When p-type transport in In2Te2S (space group C2/m, monoclinic) is calculated with r²SCAN with spin–orbit coupling, the (S²σ/τ)_max at T = 300 K is 4.7 ×10¹⁰ W/(m K² s), the (S²σ/τ)_max at T = 600 K is 9.4 ×10¹⁰ W/(m K² s) and the (S²σ/τ)_max at T = 900 K is 14 ×10¹⁰ W/(m K² s).